formula; symmetry; system; method; remark; result
B5 Be6 Cs1 Na2 O15; C2; -; r2SCAN meta-GGA; -; "rms vibrational amplitude of Be in the a direction at 298 K 0.092 Å; rms displacement of Be along the b axis at 298 K 0.081 Å; u_rms of Be along c at 298 K 0.081 Å; rms vibrational amplitude of B in the a direction at 298 K 0.089 Å; rms displacement of B along the b axis at 298 K 0.087 Å; u_rms of B along c at 298 K 0.083 Å"
Ba1 Mo1 O6 Pd1; P312; -; r2SCAN meta-GGA; -; "5p-projected electron count per Ba site in the occupied bands 5.9; occupied Ba 5p band center relative to the valence band maximum -10.66 eV; 4d-projected electron count per Pd site in the occupied bands 7.8; occupied Pd 4d band center relative to the valence band maximum -3.67 eV; 4d-projected electron count per Mo site in the occupied bands 3.3; occupied Mo 4d band center relative to the valence band maximum -4.56 eV"
amorphous HfO2 covered by crystalline Nb3HfN4, with 2 interfacial O atoms per nm²; -; -; r2SCAN meta-GGA; a learned potential made the glass; "vacuum work function of the electrode cleaved from the insulator 4.954 eV; unrelaxed W_sep 3.870 J/m²"
SrGa5; I4/mmm; -; r2SCAN meta-GGA; -; "real part of the dielectric constant at a wavelength of 633 nm -1.5; imaginary dielectric function ε_2(633 nm) 26"
LaMgPd6; P4/mmm; -; r2SCAN meta-GGA; -; "Bader partial charge averaged over La sites 1.48 e; Bader partial charge averaged over Mg sites 1.61 e; Bader partial charge averaged over Pd sites -0.51 e"
Co1 Ta2 V3; R-3m; -; r2SCAN meta-GGA; -; "Curie temperature (Tc) 249 K; T_ord (mean field) 304 K; θ_CW 304 K; bandwidth of spin-wave excitations 133 meV"
Hf2NbAs; P4/mmm; -; HSE06 hybrid DFT; -; lowest optical phonon frequency at Γ (imaginary shown as negative) 92.38 1/cm
Ga3 Pt4 Sr2 Zr1; P-4m2; -; r2SCAN meta-GGA; -; "ratio of absorption cross-section to particle volume for a small sphere suspended in water at wavelengths of 400 to 700 nm 21 μm²/μm³; ratio of absorption cross-section to particle volume for a small sphere suspended in water at wavelengths of 700 to 1350 nm 6.1 μm²/μm³"
Cu3TaTe3S; R3m; -; r2SCAN+rVV10; -; "unsigned quadrupole coupling constant (QCC) of Ta 464 MHz; frequency of the uppermost Ta NQR line 99.4 MHz; principal component of the electric field gradient at the tellurium site -10.6 ×10²¹ V/m²; Te-site field-gradient asymmetry parameter 0.17; principal component of the electric field gradient at the sulfur site -5.40 ×10²¹ V/m²; S-site field-gradient asymmetry parameter 0.00"
Br2 Cl4 Pu1 Rb2; C2/m; -; r2SCAN+U; -; "Bader partial charge averaged over Rb sites 0.89 e; Bader partial charge averaged over Pu sites 2.21 e; Bader partial charge averaged over Br sites -0.64 e; Bader partial charge averaged over Cl sites -0.68 e"
Mg1 Se2 Zn1; Pmn2_1; Li(Mg); r2SCAN+rVV10 with HSE06 band edges; further charges may be stable; "ZPL energy for electron capture by the 0 charge state 2.44 eV; relaxation energy for electron capture in charge state 0 0.49 eV; mean phonon energy ħω for electron capture at q = 0 30 meV; lower bound on the electron–phonon coupling strength (Huang–Rhys S) for electron capture at defect charge 0 16.6; classical barrier height E_b for radiationless electron capture at defect charge 0 1.94 eV; PL peak position for radiative electron capture by the 0 charge state 1.95 eV"
As4 Cd1 Si2 Zn1; I-4; -; DFT (PBEsol); doubtful; static dielectric constant 15.5
CoGa3; P42/mnm; at 600 K; r2SCAN meta-GGA; -; "cubic anharmonicity of the forces at classical thermal amplitudes as a percentage of the harmonic term 25; percentage of the inverse lifetime of heat-carrying phonons due to four-phonon collisions 24; coherence contribution to lattice thermal conductivity in percent 35"
Cu6 Ge1 Mo1 S8; P6_3mc; calculated at 600 K; r2SCAN meta-GGA; -; "cubic anharmonicity of the forces at classical thermal amplitudes as a percentage of the harmonic term 28; percentage of the inverse lifetime of heat-carrying phonons due to four-phonon collisions 19; coherence contribution to lattice thermal conductivity in percent 7"
monoclinic celsian barium aluminosilicate; -; -; r2SCAN + SOC; -; "magnitude of the valence-band spin splitting 0.00 meV; valence-band spin-splitting constant 0.00 eV Å; conduction-electron spin splitting 0.00 meV; linear spin-splitting coefficient of the conduction band 0.00 eV Å"
P-3m1 La2O3(01-11) on I41/a CaZnF4(001); -; -; r2SCAN+rVV10; -; "work of separation W_sep 1.20 J/m²; shortest interfacial contact distance 1.86 Å; interface dipole barrier -0.941 eV"
L12 Pd3Sn; Pm-3m; -; r2SCAN meta-GGA; -; ΔH_f -0.50 eV/atom
barium zinc tungstate (Ba2ZnWO6); Fm-3m; (110) in-plane biaxial strain of +3.6%, no out-of-plane cell relaxation; HSE06 hybrid DFT; -; lowest optical phonon frequency at Γ (imaginary shown as negative) -64.65 1/cm
Rh4IrPd; P4/mmm; -; r2SCAN meta-GGA; -; "Bader partial charge averaged over Rh sites 0.04 e; Bader partial charge averaged over Ir sites -0.10 e; Bader partial charge averaged over Pd sites -0.07 e"
Au9 Bi1 Ca2; R-3m; -; r2SCAN meta-GGA; -; "principal component of the electric field gradient at the calcium site 0.25 ×10²¹ V/m²; Ca-site field-gradient asymmetry parameter 0.00; unsigned quadrupole coupling constant (QCC) of Ca 0.246 MHz; frequency of the uppermost Ca NQR line 0.053 MHz; principal component of the electric field gradient at the bismuth site -51.9 ×10²¹ V/m²; Bi-site field-gradient asymmetry parameter 0.00"
Pd1 Sr2 Zn3; Fmmm; -; r2SCAN meta-GGA; -; "unscreened Drude plasma frequency ħω_p 4.70 eV; lowest principal unscreened plasma frequency 3.69 eV; energy of the lowest plasmon mode 6.78 eV; −ε_1/ε_2 at 633 nm 1.3; solar absorptance at zero transmittance 30 %"
In1 Pt2 Sb1 Ti2; I-42d; hole transport; r2SCAN + SOC; The undoped crystal's own electrons and holes change the coefficient by 10 μV/K or more up to 10¹⁸ per cm³ at 600 K and up to 10¹⁹ at 900 K, and the second set's often at heavier doping and lower temperature too. Those values hang on the gap, and on giving electrons and holes the same relaxation time; "Seebeck coefficient S at T = 600 K and doping concentration 1e+18 cm⁻³ 685 μV K⁻¹; Seebeck coefficient S at T = 600 K and doping concentration 1e+19 cm⁻³ 510 μV K⁻¹; Seebeck coefficient S at T = 600 K and doping concentration 1e+20 cm⁻³ 314 μV K⁻¹; Seebeck coefficient S at T = 600 K and doping concentration 1e+21 cm⁻³ 131 μV K⁻¹"
amorphous Ta53Si21Al13Ti13 oxide; -; -; r2SCAN meta-GGA; a learned potential made the glass; total dielectric constant (electronic + ionic) 12.013
As1 Ge1 Te3; P2_1/m; -; r2SCAN+rVV10; -; "D_calc 6.15 g/cm³; energy above the lowest-energy combination of other phases 52 meV atom⁻¹; E_coh per atom 2.91 eV/atom; density of states at the Fermi level 0.35 per eV per atom"
PbSb2O6-type calcium metaantimonate; P-31m; Li(Ca), optimal growth conditions for forming the defect; r2SCAN with HSE06 band edges; -; formation energy (E_F = E_g/2) 1.60 eV
Sb2 Se1 Te2; P-1; isolated sheet, 1 ML; PET-OMAD-S+D3(BJ) (machine-learned potential); -; energy of cleavage 0.75 J/m²
hexagonal Re(0001) with an orthorhombic TiSi(001) overlayer; -; -; r2SCAN+rVV10; -; "work of separation W_sep 4.22 J/m²; shortest interfacial contact distance 2.42 Å; contact potential difference Φ(film) − Φ(substrate) -1.14 eV"
Zn3Cr3O8; R-3m; -; r2SCAN+U; -; "elastic stiffness constant C11 324 GPa; elastic stiffness constant C12 138 GPa; elastic stiffness constant C13 126 GPa; elastic stiffness constant C33 301 GPa; elastic stiffness constant C44 51.1 GPa; elastic stiffness constant C14 14.5 GPa"
niobium tetrabromide (NbBr4); C2/m; -; r2SCAN+rVV10 shifted to the HSE06 gap; -; "refractive index n (λ → ∞) 2.44; electronic contribution to the dielectric constant 5.94; real part of the complex refractive index at 589 nm 2.75; birefringence in the long-wavelength limit 0.410; birefringence Δn at 589 nm 0.616; direct absorption onset at α = 1 μm⁻¹ 2.32 eV"
La2Ag2Ga; C2/m; -; r2SCAN meta-GGA; -; "ratio of absorption cross-section to particle volume for a small sphere suspended in water at wavelengths of 400 to 700 nm 26 μm²/μm³; ratio of absorption cross-section to particle volume for a small sphere suspended in water at wavelengths of 700 to 1350 nm 5.7 μm²/μm³"
Au1 Cd1 Cu1 Ge1 Te4; I-4; -; optB88-vdW; -; ΔH_f -0.03 eV/atom
Co3 Nb2 Sn1; -; thin film exposing the (10-10) face, ≈9-Å-thick layer with the outermost Co substituted by Pt, indices in the ordered crystal's lattice basis; DFT (PBEsol); -; electronic density of states near the Fermi level (within about 0.2 eV) 1.300 states/eV per atom